First-principles data

FrCuO2 in #63 was studied in r²SCAN+D4, where its unit cell volume (16 atoms) equals 362.3 Å³.

NiPt3Al8 in #221 was studied in MS-B86bl, where its cell volume (12 atoms) equals 201.0 Å³.

Y2GaSn2 in #12 was studied in MACE-MPA-0 (machine-learned potential), where its volume of the conventional unit cell (Z = 2) equals 259.1 Å³.

Within r²SCAN+rVV10, Ba2ZnSb2 in #72 is found to have a cell volume V of 711.2 Å³, a number of formula units Z of 4 and a volume per atom of 35.56 Å³.

Within r²SCAN, Zr5Nb3N8 in Im-3m is found to have a unit cell volume of 738.6 Å³ and a number of atoms in the cell of 64.

Hg2Mg3S4Se in #119 was studied in GGA-PBEsol, where its conventional cell volume (20 atoms) equals 486.8 Å³.

YRu4Sn6 in I-42m was studied in MACE-MPA-0 (machine-learned potential), where its unit cell volume equals 471.4 Å³ and its number of formula units Z equals 2.

Within rigid-ion Morse (force field), Mg2ZnO3 in Cc is found to have a volume of the unit cell (24 atoms) of 287.2 Å³.

NbOTe in #65 was studied in GGA-PBE, where its unit cell volume (12 atoms) equals 226.3 Å³.

Cs2Rb2AgAuP2 in C2 was studied in PET-OMat-S+D3(BJ) (machine-learned potential), where its unit cell volume (Z = 2) equals 514.5 Å³ and its volume per atom equals 32.16 Å³.

Within PET-OMat-S (machine-learned potential), Ta2VO6 in #162 is found to have a conventional cell volume of 110.9 Å³ and a number of formula units Z of 1.

AlBN2 in #187 was studied in optB88-vdW, where its cell volume V equals 45.53 Å³ and its number of formula units Z equals 1.

Mg3V2O8 in #166 was studied in HSE, where its conventional cell volume (hexagonal axes) equals 434.0 Å³ and its number of atoms in the cell equals 39.

Within r²SCAN, PbAl2HfO6 in P4/mmm is found to have a volume of the unit cell of 100.9 Å³ and a number of formula units Z of 1.

Within GGA-PBEsol, GeSb2Se4 in #119 is found to have a unit cell volume of 355.7 Å³ and a number of atoms in the cell of 14.

CuSnAlAs2 in #47 was studied in GGA-PBE, where its conventional cell volume (Z = 1) equals 118.2 Å³.

Within MACE-MPA-0 (machine-learned potential), TiVO4 in #119 is found to have a cell volume (12 atoms) of 139.5 Å³ and a volume per atom of 11.62 Å³.

Within GAM, Pb2TiSnO6 in #123 is found to have a unit cell volume (10 atoms) of 135.3 Å³.

Within GGA-PBEsol, MgAg6Sn in #123 is found to have a unit cell volume of 140.2 Å³ and a number of atoms in the cell of 8.

SnPt2WS8 in Cm was studied in rVV10, where its cell volume (Z = 2) equals 501.3 Å³ and its volume per atom equals 20.89 Å³.

Within r²SCAN, VCu2 in #71 is found to have a unit cell volume of 71.83 Å³ and a number of atoms in the cell of 6.

B4P2AsSb in #115 was studied in PET-OMat-S (machine-learned potential), where its unit cell volume equals 110.4 Å³ and its number of atoms in the cell equals 8.

Ca2Zn3CdSe4Te2 in #1 was studied in GGA-PBEsol, where its conventional cell volume equals 311.4 Å³ and its number of atoms in the cell equals 12.

Na6O(SO4)S in F-43m was studied in r²SCAN, where its unit cell volume (52 atoms) equals 827.8 Å³.